## Au3Sn5Sb (P2/m)
r²SCAN results
gold 5d density of states at the Fermi energy per eV per gold atom: 0.054
tin 5s density of states at the Fermi energy per eV per tin atom: 0.047
tin 5p density of states at the Fermi energy per eV per tin atom: 0.37
antimony 5s density of states at the Fermi energy per eV per antimony atom: 0.040
antimony 5p density of states at the Fermi energy per eV per antimony atom: 0.34

## Sc3NiCu2 (Cmmm)
r²SCAN results
scandium 3d density of states at the Fermi energy per eV per scandium atom: 0.65
nickel 3d density of states at the Fermi energy per eV per nickel atom: 0.36
copper 3d density of states at the Fermi energy per eV per copper atom: 0.10

## Hf2PdAl3 (P63/mmc)
r²SCAN results
hafnium 5d density of states at the Fermi energy per eV per hafnium atom: 1.20
palladium 4d density of states at the Fermi energy per eV per palladium atom: 0.28
aluminum 3p density of states at the Fermi energy per eV per aluminum atom: 0.18

## Mg3InBi (Cmcm)
r2SCAN+rVV10 results
indium 5s density of states at the Fermi energy per eV per indium atom: 0.078
indium 5p density of states at the Fermi energy per eV per indium atom: 0.47
bismuth 6s density of states at the Fermi energy per eV per bismuth atom: 0.022
bismuth 6p density of states at the Fermi energy per eV per bismuth atom: 0.34

## Ca2Cu2Au (C2/m)
r²SCAN results
calcium 3d density of states at the Fermi energy per eV per calcium atom: 0.41
copper 3d density of states at the Fermi energy per eV per copper atom: 0.061
gold 5d density of states at the Fermi energy per eV per gold atom: 0.050

## Pd4Ag3Zn2 (C2/m)
r²SCAN results
palladium 4d density of states at the Fermi energy per eV per palladium atom: 0.22
silver 4d density of states at the Fermi energy per eV per silver atom: 0.053
zinc 3d density of states at the Fermi energy per eV per zinc atom: 0.006

## YRu2Ge2 (I4/mmm)
r²SCAN results
yttrium 4d density of states at the Fermi energy per eV per yttrium atom: 0.49
ruthenium 4d density of states at the Fermi energy per eV per ruthenium atom: 0.57
germanium 4s density of states at the Fermi energy per eV per germanium atom: 0.030
germanium 4p density of states at the Fermi energy per eV per germanium atom: 0.16

## NiPd2Ag (P4/mmm)
r²SCAN results
nickel 3d density of states at the Fermi energy per eV per nickel atom: 1.14
palladium 4d density of states at the Fermi energy per eV per palladium atom: 0.38
silver 4d density of states at the Fermi energy per eV per silver atom: 0.058

## La2Pt3InSn4 (P-4m2)
r²SCAN results
tin 5p density of states at the Fermi energy per eV per tin atom: 0.24

## TiCu2P (I41/amd)
r²SCAN results
titanium 3d density of states at the Fermi energy per eV per titanium atom: 1.35
copper 3d density of states at the Fermi energy per eV per copper atom: 0.096
phosphorus 3p density of states at the Fermi energy per eV per phosphorus atom: 0.12

## IrZn6 (Fm-3m)
r²SCAN results
iridium 5d density of states at the Fermi energy per eV per iridium atom: 0.47
zinc 3d density of states at the Fermi energy per eV per zinc atom: 0.007

## SrAg2GaS4 (I-42m)
r²SCAN results
silver 4d density of states at the Fermi energy per eV per silver atom: 0.43
strontium 4d density of states at the Fermi energy per eV per strontium atom: 0.065
gallium 4s density of states at the Fermi energy per eV per gallium atom: 0.004
gallium 4p density of states at the Fermi energy per eV per gallium atom: 0.041
sulfur 3p density of states at the Fermi energy per eV per sulfur atom: 0.55